DFT results

r2SCAN run on Ga1.875Dy0.125O3 in C2/m, random alloy finished: mean nearest neighbour distances (Ga–O) = 1.94 Å, mean nearest neighbour distances (Dy–O) = 2.16 Å
r2SCAN+rVV10 run on Pd0.5Ni0.5Te2 in P-3m1, random alloy finished: mean nearest neighbour distances (Pd–Te) = 2.70 Å, mean nearest neighbour distances (Ni–Te) = 2.59 Å
r2SCAN run on La3Ir0.375Ta0.625O7 in Cmcm, chemically disordered alloy finished: mean nearest neighbour distances (Ir–O) = 1.98 Å, mean nearest neighbour distances (Ta–O) = 2.00 Å
r2SCAN+rVV10 run on Ag0.25Cu0.75InTe2 in I-42d, chemically disordered alloy finished: mean nearest neighbour distances (Cu–Te) = 2.58 Å, mean nearest neighbour distances (Ag–Te) = 2.75 Å
r2SCAN run on Nb0.5V1.5CAs in P63/mmc, random alloy finished: mean nearest neighbour distances (Nb–C) = 2.18 Å, mean nearest neighbour distances (V–C) = 2.09 Å
r2SCAN run on Ni3Pt0.75Al0.25 in Pm-3m, chemically disordered alloy finished: mean nearest neighbour distances (Ni–Pt) = 2.56 Å, mean nearest neighbour distances (Ni–Al) = 2.52 Å
r2SCAN run on Bi0.5Lu1.5Sn2O7 in Fd-3m, chemically disordered alloy finished: mean nearest neighbour distances (Lu–O) = 2.41 Å, mean nearest neighbour distances (Bi–O) = 2.51 Å
r2SCAN run on Mg0.75Zn0.25GeP2 in I-42d, chemically disordered alloy finished: mean nearest neighbour distances (Zn–P) = 2.41 Å, mean nearest neighbour distances (Mg–P) = 2.52 Å
r2SCAN run on Fe0.75Mn0.25Sn2 in I4/mcm, chemically disordered alloy finished: mean nearest neighbour distances (Mn–Mn) = 2.74 Å, mean nearest neighbour distances (Mn–Fe) = 2.70 Å, mean nearest neighbour distances (Mn–Sn) = 2.84 Å, mean nearest neighbour distances (Fe–Fe) = 2.65 Å, mean nearest neighbour distances (Fe–Sn) = 2.81 Å
r2SCAN run on Bi0.5La0.5VO4 in I41/amd, chemically disordered alloy finished: mean nearest neighbour distances (La–O) = 2.50 Å, mean nearest neighbour distances (Bi–O) = 2.46 Å
r2SCAN run on Sr1.5Ba0.5In2O5 in Ima2, chemically disordered alloy finished: mean nearest neighbour distances (Ba–O) = 2.77 Å, mean nearest neighbour distances (Sr–O) = 2.65 Å
r2SCAN run on Ba3NbAsO8 in R-3m, chemically disordered alloy finished: mean nearest neighbour distances (Nb–O) = 1.85 Å, mean nearest neighbour distances (As–O) = 1.70 Å
r2SCAN+rVV10 run on InSb0.511P0.489 in F-43m, chemically disordered alloy finished: mean nearest neighbour distances (In–P) = 2.59 Å, mean nearest neighbour distances (In–Sb) = 2.79 Å
r2SCAN run on Co2FeAl0.25Si0.75 in Fm-3m, chemically disordered alloy finished: mean nearest neighbour distances (Co–Al) = 2.46 Å, mean nearest neighbour distances (Co–Si) = 2.42 Å
r2SCAN run on MgGe0.125Si0.875P2 in I-42d, chemically disordered alloy finished: mean nearest neighbour distances (Si–P) = 2.25 Å, mean nearest neighbour distances (Ge–P) = 2.32 Å
r2SCAN run on Ca2Ru0.5Sb1.5O7 in Fd-3m, random alloy finished: mean nearest neighbour distances (Ru–O) = 1.95 Å, mean nearest neighbour distances (Sb–O) = 1.98 Å
r2SCAN run on Ir0.75Pb0.25O2 in P42/mnm, chemically disordered alloy finished: mean nearest neighbour distances (Pb–O) = 2.16 Å, mean nearest neighbour distances (Ir–O) = 1.99 Å
r2SCAN run on ScSe0.5As0.5 in Fm-3m, random alloy finished: mean nearest neighbour distances (Sc–Se) = 2.77 Å, mean nearest neighbour distances (Sc–As) = 2.70 Å
r2SCAN run on Y2.667Gd0.333GaO6 in Cmc21, chemically disordered alloy finished: mean nearest neighbour distances (Gd–O) = 2.38 Å, mean nearest neighbour distances (Y–O) = 2.35 Å
r2SCAN run on SrRu0.25Ti0.75O3 in Pm-3m, chemically disordered alloy finished: mean nearest neighbour distances (Ti–O) = 1.96 Å, mean nearest neighbour distances (Ru–O) = 1.97 Å